{"formula": "Zr2PdSi2", "sg": "Immm", "xc": "BEEF-vdW", "heat of formation [eV per atom]": -0.90}
{"formula": "Sc2InGaN4", "sg": "P2/m", "xc": "WC", "remark": "doubtful: it includes the strain energy of another functional's geometry", "heat of formation [eV per atom]": -1.21}
{"formula": "Li4Sr3SnPbN6", "sg": "Cm", "xc": "MS0", "remark": "doubtful: the cell isn't fully relaxed", "heat of formation [eV per atom]": -0.38}
{"formula": "NaMgNpCl6", "sg": "P-31c", "xc": "r²SCAN+rVV10", "heat of formation [eV per atom]": -2.28}
{"formula": "CsLaSiO4", "sg": "P21/m", "xc": "r²SCAN", "heat of formation [eV per atom]": -3.11}
{"formula": "CoNi4Cu", "sg": "P4/mmm", "xc": "r²SCAN", "heat of formation [eV per atom]": 0.02}
{"formula": "Sr3Ca5Mn7FeO24", "sg": "Cm", "xc": "r²SCAN+U", "heat of formation [eV per atom]": -2.48}
{"formula": "Rb2ScSbTe4", "sg": "P2/m", "xc": "r²SCAN", "heat of formation [eV per atom]": -1.05}
{"formula": "Mg3MnAu6", "sg": "P21/m", "xc": "r²SCAN", "heat of formation [eV per atom]": -0.46}
{"formula": "Zr3CuPd2Al3", "sg": "P-62m", "xc": "r²SCAN-L", "remark": "doubtful: it includes the strain energy of another functional's geometry", "heat of formation [eV per atom]": -0.61}
{"formula": "MgZr2Sn", "sg": "P4/mmm", "xc": "r²SCAN", "heat of formation [eV per atom]": -0.35}
{"formula": "TiHfNiAu", "sg": "P4mm", "xc": "LAK", "heat of formation [eV per atom]": -0.32}
{"formula": "CaAuGa", "sg": "Pnma", "xc": "r²SCAN", "heat of formation [eV per atom]": -0.77}
{"formula": "CeScCdH7", "sg": "P1", "xc": "r²SCAN+rVV10", "heat of formation [eV per atom]": -0.40}
{"formula": "Mg4AsPN6", "sg": "Cm", "xc": "PET-OMAD-S (machine-learned potential)", "heat of formation [eV per atom]": -0.80}
{"formula": "Ba3CaPt2O9", "sg": "P-3m1", "xc": "r²SCAN", "heat of formation [eV per atom]": -2.00}